HgNO2 (P21/c); HSE06 with spin-orbit coupling; spin splitting at the conduction edge in HSE06: 0.000 meV; band gap with spin-orbit coupling in HSE06: 3.29 eV; spin splitting at the valence edge in HSE06: 0.000 meV; linear coefficient of the valence edge's spin splitting in HSE06: 0.00 eV Å; linear coefficient of the conduction edge's spin splitting in HSE06: 0.00 eV Å; excess of the least direct gap over the band gap with spin-orbit coupling in HSE06: 0.06 eV